1. LiTa2Se4 (P-3m1): r2SCAN+rVV10 total spin moment per formula unit 0.00 μB
2. Hf$_{4}$PbC$_{3}$ (hafnium lead carbide) (P6$_{3}$/mmc, no. 194): r2SCAN+rVV10 net moment 0.00 μB/formula unit
3. Y$_{2}$Mn$_{3}$RuSi$_{4}$ (yttrium manganese ruthenium silicide) (C222, no. 21): r2SCAN meta-GGA (remark: another spin order may be lower) net moment 8.12 μB/formula unit
4. Hf$_{3}$Zr$_{3}$N$_{8}$ (hafnium zirconium nitride) (R$\bar{3}$m, no. 166): r2SCAN+rVV10 total magnetic moment 0.00 μB per formula unit